Computed values

CsLuCl$_2$Br$_2$ (R3m, No. 160) by r2SCAN -> cell volume V (hexagonal axes) 606.2 Å³, number of formula units Z 3
CoPtF$_6$ (R-3, No. 148) by MACE-MPA-0 (machine-learned potential) -> cell volume V (hexagonal axes) 329.7 Å³, number of formula units Z 3
CoNiGe$_2$ (P2$_1$/m, No. 11) by r2SCAN -> conventional cell volume 101.6 Å³, number of formula units Z 2
BaCa$_2$MgSi$_2$O$_8$ (P-3, No. 147) by optPBE-vdW -> unit-cell volume 178.3 Å³, number of formula units Z 1
GaIn$_2$B$_2$N$_5$ (Cm, No. 8) by PBEsol -> unit cell volume (Z = 2) 202.6 Å³, volume per atom 10.13 Å³
Mg2Fe2Re2O9 (P-3c1) by r2SCAN -> unit cell volume 311.4 Å³, number of formula units Z 2, volume per atom 10.38 Å³
body-centered orthorhombic BeH$_2$ by vdW-DF2 -> cell volume (36 atoms) 311.0 Å³, volume per atom 8.640 Å³
CmFe$_2$AsN (Cmcm, No. 63) by r2SCAN -> volume of the unit cell 289.8 Å³, number of atoms in the cell 20
Y3Zr2N4 (C2/m) by r2SCAN -> cell volume (Z = 2) 275.6 Å³
NaSr$_3$Pd (I4mm, No. 107) by PET-MAD-S 1.6 (machine-learned potential) -> cell volume (10 atoms) 429.2 Å³, volume per atom 42.92 Å³
YTa$_3$O$_9$ (Pnma, No. 62) by r2SCAN -> unit cell volume (Z = 4) 605.5 Å³, volume per atom 11.64 Å³
Ag$_2$CuAl$_3$ (P-3m1, No. 164) by LDA -> unit-cell volume (6 atoms) 88.16 Å³, volume per atom 14.69 Å³
LuInCl$_2$Br$_4$ (C2, No. 5) by HSE06+D3 -> volume of the unit cell (Z = 2) 523.3 Å³
ScZrTi$_2$Sb$_2$ (I4mm, No. 107) by r2SCAN -> unit cell volume 248.5 Å³, number of atoms in the cell 12
RbBaPtAu$_2$ (Cmcm, No. 63) by r2SCAN -> unit-cell volume (20 atoms) 608.6 Å³
RbK3PO3N (P213) by r2SCAN -> unit-cell volume 730.4 Å³, number of formula units Z 4